First-principles data

LiMgAsO4 in Pnma, temperature: 300; Boltzmann equation in the hybrid HSE06; mean width of the phonons, as a share of their frequency, at 300 K by the Boltzmann equation in HSE06 9.05 %
tetragonal Cs2AgYBr6 in #87, temperature: 300; Boltzmann equation in the hybrid HSE06; mean width of the phonons, as a share of their frequency, at 300 K by the Boltzmann equation in HSE06 32.84 %
orthorhombic KNiF5 in #33, temperature: 300; Boltzmann equation in the hybrid HSE06 (remark: relaxed again to a c axis 6% longer than its try's); mean width of the phonons, as a share of their frequency, at 300 K by the Boltzmann equation in HSE06 31.20 %